Calculated properties

PET-OMat-S (machine-learned potential) gives Hf3VC2Si2 in #156 a volume of the conventional unit cell of 116.3 Å³, a number of atoms in the cell of 8 and a volume per atom of 14.54 Å³.
DFT-r2SCAN predicts that hexagonal close-packed titanium has a volume of the conventional unit cell (2 atoms) of 34.62 Å³.
DFT-r2SCAN predicts that K2PbSb2 in Ibam has a volume of the conventional unit cell of 839.2 Å³, a number of formula units Z of 4 and a volume per atom of 41.96 Å³.
DFT-r2SCAN gives NbAgCo3Ni in #160 a volume of the conventional unit cell (hexagonal axes) of 229.5 Å³ and a number of formula units Z of 3.
DFT-PBE predicts that ordered Zr0.5Ti0.5O2 in #13 has a volume of the conventional unit cell of 158.1 Å³ and a number of atoms in the cell of 12.
DFT-r2SCAN predicts that Ti2NbW3N6 in R3 has a volume of the conventional unit cell (hexagonal axes) of 360.0 Å³ and a number of formula units Z of 3.
DFT-r2SCAN predicts that LaYPd5Si2 in P4/mmm has a volume of the conventional unit cell (Z = 1) of 160.2 Å³ and a volume per atom of 17.80 Å³.
PET-OMat-S (machine-learned potential) gives K2PuCl6 in C2/m a volume of the conventional unit cell of 610.2 Å³, a number of atoms in the cell of 18 and a volume per atom of 33.90 Å³.
MACE-MPA-0+D3(BJ) (machine-learned potential) gives K2PtI4 in P4/mmm a volume of the conventional unit cell (Z = 1) of 290.6 Å³.
DFT-PBEsol gives RuWO5 in #38 a volume of the conventional unit cell (Z = 2) of 179.3 Å³.
PET-OMat-S (machine-learned potential) predicts that YSc4Ir5 in #123 has a volume of the conventional unit cell of 174.9 Å³, a number of atoms in the cell of 10 and a volume per atom of 17.49 Å³.
r2SCAN+rVV10 gives La3Au2Sn4 in #12 a volume of the conventional unit cell (Z = 2) of 498.7 Å³.